DFT results

[r2SCAN+D3(BJ)] BaCa in No. 65: cell volume V = 206.0 Å³, number of formula units Z = 2
[r2SCAN+D3(BJ)] C28H10F8Te4 in No. 14: conventional cell volume (100 atoms) = 1235 Å³
[PBE+D3(BJ)] W2SSe3 in No. 164: cell volume = 230.0 Å³, number of formula units Z = 2
[vdW-DF3-opt1] AgCu in No. 51: unit cell volume = 56.74 Å³, number of formula units Z = 2
[HSE06] V4GaSnC2 in No. 187: cell volume (8 atoms) = 98.56 Å³
[r2SCAN] Mg2Pb3GeSn2Se8 in No. 12: unit cell volume (32 atoms) = 832.1 Å³, volume per atom = 26.00 Å³
[PBE] cubic barium bismuthate in No. 225: cell volume (40 atoms) = 706.5 Å³, volume per atom = 17.66 Å³
[TM] HgPb2Sn2Te5 in No. 160: unit-cell volume (hexagonal axes, 30 atoms) = 938.0 Å³
[PET-MAD-S 1.6+D3(BJ) (machine-learned potential)] YScN2 in No. 12: unit cell volume = 206.5 Å³, number of atoms in the cell = 16
[HSE06] AcNbO4 in No. 9: unit cell volume = 340.3 Å³, number of formula units Z = 4, volume per atom = 14.18 Å³
[PBE] cubic Laves phase LaNi2: volume of the conventional unit cell = 401.4 Å³, number of atoms in the cell = 24, volume per atom = 16.72 Å³
[r2SCAN] Cu64O in Amm2: conventional cell volume = 1491 Å³, number of formula units Z = 2